Computed values

formula	symmetry	case	functional	remark	result
RbNaNpF6	P-31c	-	HSE06	-	computed minimum direct energy gap 4.22 eV
CrVO3	R-3	-	r²SCAN+U	-	computed minimum direct energy gap 1.25 eV
monoclinic YbSnBr4 (ytterbium tin bromide)	P2/m	-	HSE06	-	computed minimum direct energy gap 2.20 eV; computed SOC-corrected band gap 1.54 eV; computed direct band gap with SOC 1.54 eV
orthorhombic RbU3O9 (rubidium uranium oxide)	Cmmm	-	HSE06	-	computed minimum direct energy gap 2.81 eV
tetragonal Li2MnSiS4	I-4	-	HSE06	-	computed minimum direct energy gap 4.05 eV
monoclinic RbCuFe2Cl8 (rubidium copper iron chloride)	C2/m	-	HSE06	-	computed minimum direct energy gap 1.82 eV
K2CaPaS4	P2/m	-	HSE06	-	computed minimum direct energy gap 2.06 eV
monoclinic SrIrCl6 (strontium iridium chloride)	C2/c	-	HSE06	-	computed minimum direct energy gap 0.87 eV
monoclinic NdGaGe2O7	P2_1/c	-	r2SCAN	4f levels left out	computed minimum direct energy gap 3.96 eV
Be15Se17	Cmm2	-	HSE06	-	computed minimum direct energy gap 1.22 eV
Ba2CoRuO6	I4/mmm	-	HSE06	-	computed minimum direct energy gap 1.69 eV
ternary skutterudite Rh2Ge3S3	-	-	HSE06	-	computed minimum direct energy gap 1.36 eV
Sc2HfO5	P-1	-	HSE06	-	computed minimum direct energy gap 5.80 eV
triclinic Ag2PbNpCl8 (silver lead neptunium chloride)	P-1	-	r²SCAN+rVV10	-	computed minimum direct energy gap 1.07 eV; computed SOC-corrected band gap 1.08 eV
orthorhombic Sr2CuSbS5	Cmc2_1	-	HSE06	-	computed minimum direct energy gap 0.50 eV; computed SOC-corrected band gap 0.39 eV; computed direct band gap with SOC 0.49 eV
NaLiCaBr4	Imma	-	HSE06	-	computed minimum direct energy gap 5.78 eV; computed SOC-corrected band gap 5.65 eV; computed direct band gap with SOC 5.65 eV
monoclinic C12H13FO4	P2_1	-	HSE06	-	computed minimum direct energy gap 4.54 eV; computed SOC-corrected band gap 4.50 eV
Tl2GeSe2S	C2/m	-	HSE06	-	computed minimum direct energy gap 2.14 eV; computed SOC-corrected band gap 1.69 eV; computed direct band gap with SOC 2.02 eV
monoclinic SrCa3N2Br2	Pm	-	HSE06	-	computed minimum direct energy gap 3.32 eV; computed SOC-corrected band gap 3.32 eV
triclinic KCeHg2Br8 (potassium cerium mercury bromide)	P-1	-	HSE06	-	computed minimum direct energy gap 3.12 eV
HgSb4S8	C2/c	on the r2SCAN+rVV10 structure	G0W0 from HSE06	-	computed minimum direct energy gap 2.06 eV
tetragonal Tl2PdI4 (thallium palladium iodide)	P4/mmm	-	HSE06	-	computed minimum direct energy gap 1.46 eV; computed SOC-corrected band gap 1.06 eV; computed direct band gap with SOC 1.33 eV
rhombohedral LiAg2YBr6 (lithium silver yttrium bromide)	R-3	-	HSE06	-	computed minimum direct energy gap 4.30 eV; computed SOC-corrected band gap 4.19 eV
orthorhombic CuP4Se3I	Cmce	-	HSE06	-	computed minimum direct energy gap 1.83 eV; computed SOC-corrected band gap 1.77 eV; computed direct band gap with SOC 1.77 eV